Task: estimate the r2SCAN+rVV10 result for Fr3Hg2Cl2F5 in I4/mmm.
Answer: conventional cell volume (24 atoms) 574.8 Å³

Q: What does r2SCAN+rVV10 give for Mg₅Bi₂Te₂ in P4₂/nmc, tetragonal?
A: The conventional cell volume (Z = 2) is 574.9 Å³.